Simulation summary

Task: estimate the r2SCAN+SOC result for Ba₂SrBN₃ in P4/mmm.
Answer: SOC-induced valence-band spin splitting 0.00 meV, valence-band spin-splitting constant 0.00 eV Å, conduction band spin-splitting energy 0.00 meV and CB spin-splitting coefficient α 0.00 eV Å

Task: estimate the r2SCAN+SOC result for Ba₃In₂Te₆ in C2/c.
Answer: SOC-induced valence-band spin splitting 0.00 meV, valence-band spin-splitting constant 0.00 eV Å, conduction band spin-splitting energy 0.00 meV and CB spin-splitting coefficient α 0.00 eV Å